Computed values

r2SCAN+rVV10 gives As<sub>2</sub>Se<sub>2</sub>S in C2/m, monoclinic a unit cell volume of 474.2 Å³, a number of formula units Z of 4 and a volume per atom of 23.71 Å³. r²SCAN predicts that Cu2Sb-type dimanganese antimonide has a cell volume (6 atoms) of 113.0 Å³ and a volume per atom of 18.84 Å³.